## Y₃RhZn₂ (Cmmm)
r²SCAN results
reflectance (450 nm): 42 %
reflectance (550 nm): 42 %
reflectance (633 nm): 49 %
reflectance (650 nm): 51 %

## CoRuAlGe (F-43m)
r²SCAN results
reflectance (450 nm): 49 %
reflectance (550 nm): 47 %
reflectance (633 nm): 48 %
reflectance (650 nm): 49 %